DFT results

At the r²SCAN+U+rVV10 level, nickel tellurite(001) in Pnma shows a surface electron affinity at the semilocal level of 2.83 eV and a surface semi-local DFT ionization potential (IP) of 5.73 eV.

According to r²SCAN+rVV10, (H₃O)Cl·H₂O in P2₁/c has a compression modulus of 20 GPa.

According to r2SCAN, AgMg₂InS₄ in Cm has a highest polar LO phonon frequency of 407 cm-1.

At the r²SCAN+D3 level, Ni3Sn4 in C2/m shows a compression modulus of 118 GPa.

At the r2SCAN level, HfMnAs in Pnma shows a Hf-5d N(EF) per eV per Hf atom of 0.77, a Mn-3d N(EF) per eV per Mn atom of 0.71, an As-4s N(EF) per eV per As atom of 0.009 and an As-4p N(EF) per eV per As atom of 0.077.

At the r²SCAN with HSE06 band edges level, La at the Sr position in Sr₃O(CO₄) in I4/mcm (Wyckoff site 8h, x = 0.18, y = 0.68, z = 0, growth conditions giving the lowest defect formation energy) (remark: further charges may be stable) shows a formation energy ΔEf with the Fermi level at the center of the bandgap of 1.05 eV.

According to r²SCAN+rVV10, orthorhombic Ta₃S₂ (010)/half-Heusler ZrCoBi (110) has a shortest interatomic distance across the interface of 2.15 Å and an interfacial dipole shift of 1.37 eV.

According to r2SCAN, Ca₃Zn₂In₂ in Cmmm has a mean Ca Bader volume of 15.4 Å³, a mean Zn Bader volume of 24.8 Å³ and a mean In Bader volume of 41.2 Å³.

According to r²SCAN+rVV10 shifted to the HSE06 gap, BaBiCuSe₃ in P2₁/m has a calculated blueshift of the absorption onset from the bandgap of 0.63 eV, a photon energy hν at the 10 per micron onset of direct absorption of 2.80 eV, a direct absorption coefficient at 589 nm of 0.72 per μm and an ideal solar cell efficiency η (thickness L = 0.5 μm, direct absorption) of 15.7 %.

At the LDA level, NaLiZnO2 in P3m1 (-3.6% uniaxial strain along [0001]) shows a volume per atom of 10.0 A^3/atom.

According to r2SCAN, Mg6Cd2Ga in P-62m has an intraband plasma frequency of 5.44 eV, an RMS Fermi velocity of 8.14 ×10⁵ m/s, a resistivity–mean free path product (ρλ) of 14.5 ×10⁻¹⁶ Ω m², a ħω_p,min of 5.01 eV, a plasma frequency along the direction where it is highest of 6.21 eV and a ρλ product along the best axis of 12.4 ×10⁻¹⁶ Ω m².

At the r2SCAN level, BaAg₄Al₄ in P4₂/nmc shows an EFG tensor eigenvalue Vzz for Ba of -1.04 ×10²¹ V/m², a Ba quadrupolar asymmetry parameter ηQ of 0.00, a magnitude of e²qQ/h at the Ba site of 5.94 MHz, a frequency of the uppermost Ba NQR line of 2.97 MHz, an EFG tensor eigenvalue Vzz for Ag of -4.97 ×10²¹ V/m² and an Ag quadrupolar asymmetry parameter ηQ of 0.68.

According to r2SCAN, the ZrCu₅–c-BN (110) interface has an interfacial energy γ of 3.48 J/m².

According to r2SCAN, Sc₃Pd₃In₂Sn in Amm2 has a reflectance at 450 nm of 47 %, a reflectance at 550 nm of 56 %, a reflectance at 633 nm of 55 % and a reflectance at 650 nm of 56 %.

At the r²SCAN+rVV10 level, FrIBr₂ in R3̄m shows an EFG tensor eigenvalue Vzz for Fr of 9.86 ×10²¹ V/m², a Fr quadrupolar asymmetry parameter ηQ of 0.00, an EFG tensor eigenvalue Vzz for I of 162 ×10²¹ V/m², an I quadrupolar asymmetry parameter ηQ of 0.00, a magnitude of e²qQ/h at the I site of 2702 MHz and a frequency of the uppermost I NQR line of 811 MHz.

At the OFR2 level, SrPt₃P in P4mm shows a calculated VBM–CBM gap of 0.00 eV. In the lab, SrPt3P (P4/nmm) shows a band gap of 0 eV (a metal, no gap).

At the r²SCAN with hybrid band edges level, a-HfO₂ on top of 4H-SiC (remark: a learned potential made the glass; this method failed a lab check: barrier for electrons) shows a CBO (insulator relative to the semiconductor) of 1.05 eV. Experiment gives the interface of HfO2 with SiC (4H) a conduction band offset of 1.1 eV (HfO2's edge is the higher).

At the r2SCAN level, ordered SrAu₂Sn₀.₅Si₁.₅ in P4̄m2 shows a reflectance trough wavelength of 540 nm and a reflectance R(λ_dip) of 44 %.

At the r2SCAN level, CoNiIr₄Si₄ in P3̄m1 (superlattice with a 1 + 1 repeat) shows a mass per unit volume of 12.50 g cm⁻³, a ⟨dNN⟩ of 2.376 Å, a lattice parameter a of 3.916 Å, a c-axis lattice parameter of 9.992 Å, a mean Ni–neighbor distance (6 nearest neighbors) of 2.444 Å and a mean Co–neighbor distance (6 nearest neighbors) of 2.432 Å.

According to HISS, Ti2CoIr2CuGa2 in P-4m2 has a mean density of states in a window of roughly ±0.2 eV centred on EF of 0.399 states/eV per atom, a spin polarisation in the vicinity of the Fermi level of 28.96 % and a largest local magnetic moment (spin contribution) of 1.756 μB.

According to r2SCAN, YScFe₄ in F4̄3m has an ε″ (interband, 0.5 eV) of 50, an ε″ (interband, 0.75 eV) of 35, an ε″ (interband, 1 eV) of 35, an ε″ (interband, 1.25 eV) of 26, an ε″ (interband, 1.5 eV) of 25 and an ε″ (interband, 2 eV) of 24.

According to r²SCAN+rVV10, silver tricyanomethanide(010) in Ima2 has a surface electron affinity at the semilocal level of 2.42 eV and a surface semi-local DFT ionization potential (IP) of 6.25 eV.

According to r²SCAN+U+rVV10, ordered VI₁.₅Br₀.₅ in C2/m has a magnitude of ms(V) with SOC of 2.60 μB.

According to MACE-MPA-0 (machine-learned potential), Al3S4 in C2/m has a volume per atom of 17.2 A^3/atom.